First-principles data

Ti₄Co₃Pd₉ [P3̄m1], double counting: fixed, bands: pbesol, kelvin: 600
functional: PBEsol+DMFT at 600 K with a fixed double counting
magnetic ions' share of the states at the poorer edge of the gap by DMFT, taken as 0 if there is no gap or a wide band sets it: 0.00 %

Heusler Pd₂TiSn, double counting: fixed, kelvin: 600
functional: PBEsol+DMFT at 600 K with a fixed double counting
magnetic ions' share of the states at the poorer edge of the gap by DMFT, taken as 0 if there is no gap or a wide band sets it: 0.00 %

Co2CuGe2 [Pmma]
functional: PBEsol+DMFT at 600 K with a fixed double counting
magnetic ions' share of the states at the poorer edge of the gap by DMFT, taken as 0 if there is no gap or a wide band sets it: 0.00 %

CdMnS₂ [P3m1]
functional: r2SCAN+DMFT at 600 K
magnetic ions' share of the states at the poorer edge of the gap by DMFT, taken as 0 if there is no gap or a wide band sets it: 0.00 %